Calculated properties

crystal	space group	functional	remark	result
Cu₃InTiTe₄	P2₁/m, #11	r2SCAN	-	electronic band gap at the r2SCAN level without SOC 0.54 eV
La3FeSb	P4mm	AM05	-	formation energy from the elements -0.46 eV atom⁻¹
La₂RhNiB₂N₂	P4̄m2, #115	HSE06	without LO-TO splitting	top zone-centre optical mode 1024 1/cm
LaNiCuGe2	P4/nmm	r2SCAN	-	ρλ along the worst axis 22.2 ×10⁻¹⁶ Ω m²
Ag3OF	C2/m	r2SCAN	-	electron occupation of the 4d subshell per silver atom 9.8; mean energy of the filled silver 4d states measured from the Fermi level -3.09 eV; electron occupation of the 2p subshell per oxygen atom 5.0; mean energy of the filled oxygen 2p states measured from the Fermi level -3.38 eV; electron occupation of the 2p subshell per fluorine atom 5.7; mean energy of the filled fluorine 2p states measured from the Fermi level -4.61 eV
Yb4AgPt3Sb4	P-43m	r2SCAN	-	mean atomic volume 24.1 Å³/atom
Hf₃TeBr₇	Cm, #8	r2SCAN+rVV10 shifted to the HSE06 gap	-	refractive index at 589 nm approximately along c* 2.30; refractive index at 589 nm for light polarized at 4° to a 2.60; index of refraction along b at a wavelength of 589 nm 3.00
Hf₃Ge₃N₈	R3̄m, #166	SevenNet-0 (machine-learned potential)	-	mean atomic volume 11.8 Å³/atom